Computed values

triclinic In2O(PO4) [P-1], C incorporated on the O sublattice (C_{O}), crystallographic site 2i, (x, y, z) = (0.21, 0.18, 0.71) | HSE06 hybrid DFT | transition level above valence band (-1/-2): 2.30 eV | transition level below conduction band (-1/-2): 1.04 eV